crystal  space group  theory  result
Au (111) (Fm-3m)/Tl2O (0001) (R-3m), lattice match 2  -  r2SCAN+rVV10  shortest film–substrate distance 2.82 Å; potential step due to the interface dipole 1.19 eV
Fe3 Li2 O8 Sb1  #186  r2SCAN+U  mh (∥ ab) 1.6 m_0; hole effective mass along c 32 m_0